At the r2SCANh level, Ca7MgZn8O16 [Cm] shows a volume of the conventional unit cell (64 atoms) of 743.7 Å³.
At the DFT (PBE) level, KBiTi2O6 [Amm2] shows a volume of the unit cell of 255.7 Å³ and a number of formula units Z of 2.
According to r2SCAN+rVV10, Bi2Ge3S3Te3 [R3m, #160] has a conventional cell volume (hexagonal axes) of 872.9 Å³, a number of atoms in the cell of 33 and a volume per atom of 26.45 Å³.
According to DFT (PBE), W2As3 [C2/m, #12] has a unit cell volume (Z = 4) of 355.0 Å³ and a volume per atom of 17.75 Å³.